Simulation summary

F5KLiY (P21/c), Zr_Y center / r2SCAN with HSE06 band edges / ZPL energy for hole capture by the 0 charge state 7.25 eV / E_rel (h⁺ capture at q = 0) 1.61 eV / mean phonon energy of the q → q + 1 hole-capture transition with q = 0 55 meV / lower-bound Huang-Rhys factor for capture of a hole by the defect with charge 0 29.3 / classical hole capture barrier from the configuration coordinate diagram (initial charge 0) 4.92 eV / PL band maximum ħω_max for radiative capture of a VBM hole in charge state 0 5.63 eV
AgGaSe2 (P42/m), on the lattice of AuGaSe2 / rSCAN / calculated smallest valence-to-conduction band gap at the same k-point 2.813 eV [experiment: unstrained AgGaSe2 (I-42d): band gap 1.83 eV]
Ag2AlGaS2Te2 (P1) / PBEsol / bulk modulus B 59 GPa
ZnV2O4 (P1) / r2SCAN+U / B/G ratio 2.85 / speed of sound (longitudinal) 7.36 km/s / transverse acoustic velocity 3.60 km/s / v_m 4.04 km/s / characteristic Debye temperature Θ 547 K / κ_ph,min 1.7 W/m-K
BaCdFP (P4/nmm) / r²SCAN / Frohlich constant for electrons 1.20 / polaron binding energy for electrons 41 meV / polaron mass for electrons 0.36 m_e / average ħω_LO 33 meV
Cr2Se6TiTl2 (C2/m) / r2SCAN+rVV10 / calculated bandgap 0.46 eV
ZrNiGe (P4/nmm) / HSE06 / mean density of states in a window of roughly ±0.2 eV centred on E_F 0.327 states/eV per atom
Cr2FeNi (Pmmm) / r²SCAN / unscreened Drude ħω_p 3.85 eV / lowest of the three principal unscreened plasma energies 3.45 eV / lowest volume plasmon energy E_p 13.49 eV / solar absorptance α_s (opaque) 41 % / luminous transmittance of a 10 nm thick film 12 % / hyperbolic bandwidth 0.00 eV
K2MnPO3F4 (P21/c) / r2SCAN+U / modulus of rigidity 12.5 GPa / Young's modulus 33.3 GPa / Poisson's ratio 0.33 / ρ_calc 2.80 g cm⁻³ / inverse volume compressibility 32.0 GPa / universal anisotropy index A^U 0.64
In3Ga2P3As2 (Imm2), +2% biaxial strain in the (001) plane / MACE-MPA-0+D3(BJ) (machine-learned potential) / wavenumber of the lowest-lying optical phonon at the Brillouin zone centre (negative if imaginary) 54.09 cm-1
F48Mn23Zn (P1) / r2SCAN+U / bulk modulus B 81 GPa
1T-NbSe2 (P-3m1) / r2SCAN+rVV10 / calculated bandgap 0.00 eV [experiment: NbSe2 (2H, P63/mmc): band gap 0 eV (a metal, no gap)]